First-principles data

Formula & Symmetry & Method & Remark & Result \\
\hline
La3CdRh4O14 & C2 & DFT-r2SCAN & the magnetic order is undecided & magnetic moment 0.00 μB/formula unit \\
YGaTe$_3$ & Cmc2$_1$ & r2SCAN+rVV10 & - & magnetic moment per formula unit 0.00 μB \\
GaCr$_5$Se$_8$ & F$\bar{4}$3m & DFT-r2SCAN & - & magnetic moment 16.96 μB per formula unit \\
CaScSbS & P4/nmm & DFT-r2SCAN & - & magnetic moment 0.00 μB/formula unit \\
LiPb$_3$ & Pm$\bar{3}$m & DFT-r2SCAN & - & total magnetic moment 0.00 μB/formula unit \\
TiPO$_3$F$_3$ & P$\bar{1}$ & r2SCAN+rVV10 & - & magnetic moment 0.00 μB per formula unit \\
CrMnTe$_2$ & P$\bar{3}$m1 & DFT-PBE & - & total spin moment 7.58 μB per formula unit \\
FeMoB$_2$ & Amm2 & DFT-PBEsol & - & magnetic moment 1.69 μB/formula unit \\